DFT results

compound  symmetry  system  functional  peak relaxation-time-normalized power factor at 300 K [×10¹⁰ W/(m K² s)]  peak relaxation-time-normalized power factor at 600 K [×10¹⁰ W/(m K² s)]  peak relaxation-time-normalized power factor at 900 K [×10¹⁰ W/(m K² s)]
Ba$_{3}$Mg$_{2}$Cu$_{2}$Sb$_{4}$  P$\bar{3}$m1  electrons in the conduction band  HSE06+SOC  19  48  74